Calculated properties

Sc₃TiB₈ in P6/mmm; DFT (r2SCAN); Allen-Dynes logarithmic average frequency ωln calculated with the r2SCAN functional: 54.1 meV; electron–phonon coupling constant times mean square phonon energy in r2SCAN: 1002 meV²
MAX-phase Ti₂GaN; DFT (r2SCAN); Allen-Dynes logarithmic average frequency ωln calculated with the r2SCAN functional: 28.2 meV; electron–phonon coupling constant times mean square phonon energy in r2SCAN: 414 meV²